PET-MAD, harmonic (on a structure that the potential relaxed and DFT didn't) gives intermetallic BaCd₂Tl₂ (I4/mmm, no. 139) (element: Ba) a zero-point energy by a learned potential of 12.4 meV per atom, a vibrational entropy at 298 K by a learned potential of 285.0 J/(mol K), a harmonic heat capacity at 298 K by a learned potential of 123.5 J/(mol K), a mean frequency of Ba's vibrations by a learned potential of 56 cm⁻¹ and a root-mean-square displacement of Ba along one axis at 298 K by a learned potential of 0.161 Å.